[r²SCAN] Sc4Mg3Pt in P4/mmm: mean Bader charge (Sc) = 1.12 e, mean Bader charge (Mg) = -0.63 e, mean Bader charge (Pt) = -2.59 e
[r²SCAN] Ti₂MoRu in P4/mmm, tetragonal: mean Bader charge (Ti) = 1.24 e, mean Bader charge (Mo) = -0.87 e, mean Bader charge (Ru) = -1.61 e
[r²SCAN] Na3CmV2O8 in P21/c: mean Bader charge (Na) = 0.89 e, mean Bader charge (Cm) = 2.20 e, mean Bader charge (V) = 2.24 e, mean Bader charge (O) = -1.17 e
[r²SCAN] Ni₂IrSn in P4/mmm, tetragonal: mean Bader charge (Ni) = 0.02 e, mean Bader charge (Ir) = -0.87 e, mean Bader charge (Sn) = 0.84 e